Simulation summary

According to r2SCAN, hexagonal Al₃NP₂ (#186) has a unit cell volume (12 atoms) of 201.8 Å³.
According to r2SCAN, CsFe2Se3 (Cmcm) has a unit cell volume of 696.5 Å³ and a number of formula units Z of 4.
According to PET-MAD-S 1.6 (machine-learned potential), InGaO3 (R32) has a unit cell volume (hexagonal axes) of 334.4 Å³ and a number of atoms in the cell of 30.
At the r2SCAN level, Ta3Cr5 (P4/mmm) shows a unit cell volume of 110.9 Å³ and a number of atoms in the cell of 8.
According to r²SCAN+rVV10, rhombohedral Rb₄Se₈UY₃ (#166) has a unit cell volume (hexagonal axes) of 1471 Å³ and a number of atoms in the cell of 48.
According to r²SCAN+U+rVV10, orthorhombic N₂O₇Ti (#24) has a unit cell volume of 499.6 Å³ and a number of formula units Z of 4.
At the PBEsol+SOC level, cubic IrTiYZn (#216) shows a unit cell volume (Z = 4) of 280.8 Å³.
At the r²SCAN+U level, monoclinic Li₂MnNiO₄ (#12) shows a unit cell volume of 137.8 Å³ and a number of formula units Z of 2.
According to HSE06, tetragonal PdPtRhTa (#119) has a unit cell volume (Z = 2) of 119.8 Å³ and a volume per atom of 14.98 Å³.
At the optB86b-vdW level, orthorhombic Br₆NaO₂Os₂ (#71) shows a unit cell volume (Z = 2) of 508.0 Å³.
According to r2SCAN, triclinic Mo₂Ta₅ (#2) has a unit cell volume of 120.9 Å³ and a number of atoms in the cell of 7.
At the PBE+U level, orthorhombic Dy₇Eu₄In₉Ni₄ (#65) shows a unit cell volume (48 atoms) of 1198 Å³ and a volume per atom of 24.95 Å³.